First-principles data

| Crystal | Space group | Method | Result |
|---|---|---|---|
| PbSi2N4 | Cc | GGA-PBE | unit cell volume (28 atoms) 338.9 Å³; volume per atom 12.10 Å³ |
| wurtzite Si0.5Ge0.5 | P63mc | LDA | unit cell volume 84.51 Å³; number of atoms in the cell 4 |